DFT results

compound  space group  method  remark  result
BAlN₂  Pca2₁  r²SCAN  -  unit cell volume 125.7 Å³; number of formula units Z 4
chalcopyrite CdSiP₂  -  PET-OMAD-S+D3(BJ) (machine-learned potential)  -  unit cell volume 325.5 Å³; number of atoms in the cell 16
ordered ZrTe₁.₂₅S₀.₇₅  Cm  rVV10  -  unit cell volume (24 atoms) 691.5 Å³
LaIr₃Ni₂  P6/mmm  PBEsol  -  unit cell volume 95.58 Å³; number of atoms in the cell 6
Hf4AgHg  P4/mmm  r2SCAN+rVV10  -  unit cell volume 124.3 Å³; number of atoms in the cell 6; volume per atom 20.71 Å³
Pd₂AuMg  P4₂/mmc  PET-OMat-S (machine-learned potential)  -  unit cell volume 261.1 Å³; number of atoms in the cell 16; volume per atom 16.32 Å³
ordered Sn₀.₄Si₀.₆  Cm  GFN1-xTB (tight binding)  -  unit cell volume 491.6 Å³; number of atoms in the cell 20
TiPtAl₂  Pmn2₁  PET-OMat-S (machine-learned potential)  -  unit cell volume 124.0 Å³; number of formula units Z 2
Rb₂Al₂As₂O₇  R3̄m  r²SCAN  -  unit cell volume (hexagonal axes) 684.8 Å³; number of atoms in the cell 39
MgTe  F-43m  PBEsol  -  unit cell volume (8 atoms) 267.1 Å³; volume per atom 33.39 Å³
Cs₃Tl₂I₇  I4/mmm  r²SCAN  -  unit cell volume (Z = 2) 1208 Å³; volume per atom 50.35 Å³
BiBO₂F₂  P3₁21  PBE  -  unit cell volume 266.0 Å³; number of atoms in the cell 18; volume per atom 14.78 Å³
RhPtGe  F4̄3m  r²SCAN  -  unit cell volume (Z = 4) 190.4 Å³
Y₃TiN₄  Pm3̄m  PBEsol  -  unit cell volume (Z = 1) 104.4 Å³; volume per atom 13.05 Å³
ordered Sn₀.₅Ge₀.₂₅Si₀.₂₅  C2/m  MACE-MPA-0 (machine-learned potential)  -  unit cell volume 444.0 Å³; number of atoms in the cell 16
TaW₃N₄  Amm2  r²SCAN  -  unit cell volume (16 atoms) 165.1 Å³
Ag₂CuSnTe₄  I4̄2m  PBEsol  -  unit cell volume 478.3 Å³; number of formula units Z 2
Dy₁₀GeSi₉O₃₄  Cm  r²SCAN  -  unit cell volume 1431 Å³; number of formula units Z 2
NaCl-type ScAs  -  r²SCAN  -  unit cell volume 164.9 Å³; number of formula units Z 4
Ag2AuCu5  Cmmm  EAM (force field)  doubtful: it relaxed to a cell whose proportions differ from the given one's by over 8%  unit cell volume 225.5 Å³; number of formula units Z 2
Mg₆GaAl  P4/mmm  PBEsol  -  unit cell volume 162.9 Å³; number of formula units Z 1
NbSn₂S₆  C2/m  HSE06+D3(BJ)  -  unit cell volume (18 atoms) 376.6 Å³
CoRuPd₄Al₆  I4/mmm  PBEsol  -  unit cell volume (Z = 2) 323.3 Å³
B₃P₂Sb  Imm2  r²SCAN  -  unit cell volume 162.2 Å³; number of formula units Z 2
NaErS₂  R3̄m  PET-OMat-S (machine-learned potential)  -  unit cell volume (hexagonal axes) 270.3 Å³; number of formula units Z 3
rock-salt ZnO  Fm3̄m  PBEsol  -  unit cell volume 77.62 Å³; number of atoms in the cell 8
Ag₄Cd₂Si₂SeS₇  Pm  PET-OMat-S (machine-learned potential)  -  unit cell volume 371.6 Å³; number of formula units Z 1; volume per atom 23.22 Å³
Ga₇P₃AsSb₃  Imm2  PBEsol  -  unit cell volume 550.2 Å³; number of atoms in the cell 28; volume per atom 19.65 Å³
ordered Ge₀.₁₂₅Si₀.₈₇₅  R3  PET-OMAD-S (machine-learned potential)  -  unit cell volume (hexagonal axes) 438.1 Å³; number of atoms in the cell 24; volume per atom 18.25 Å³
SrPdAuAsBi  P4/nmm  HSEsol  -  unit cell volume 231.8 Å³; number of formula units Z 2; volume per atom 23.18 Å³
C₇H₁₀NO₆P  P1̄  r2SCAN+rVV10  -  unit cell volume (50 atoms) 447.5 Å³
CaLaCo4Ge4  P4/mmm  PET-OMat-S (machine-learned potential)  -  unit cell volume 168.7 Å³; number of formula units Z 1